DFT results

RhIrPd in Pmmn
functional: hybrid DFT (HSE06)
computed band gap: 0.0 eV

BeSiAsP in Cc
functional: DFT (r2SCAN)
thermal expansion at 300 K (a): 5.0 ppm/K
thermal expansion at 300 K (b): 5.0 ppm/K
thermal expansion at 300 K (c): 4.9 ppm/K

PuIr3B2 in P6/mmm, biaxial ε_∥ = +0.8%, (0001) plane
functional: DFT (r2SCAN)
density of states within about 0.2 eV of the Fermi level: 0.371 states/eV per atom
spin polarisation near the Fermi level: 61.26 %
largest spin moment on one atom: 4.941 μB
energy relative to the unstrained cell: 2.629 meV/atom
mean in-plane stress, positive in tension: 3.894 GPa

GaAs/AlAs interface, coherently strained to (110)-oriented AlP
functional: HSE06+SOC
electron barrier from the first layer into the second: -0.411 eV
hole barrier from the first layer into the second: 0.569 eV
computed first layer's gap: 1.24 eV
computed second layer's gap: 1.39 eV
experiment: the interface of AlAs with GaAs: valence band offset = 0.55 eV (in size); the interface of GaAs with AlAs: conduction band offset = 0.29 eV (AlAs's edge is the higher, 300 K)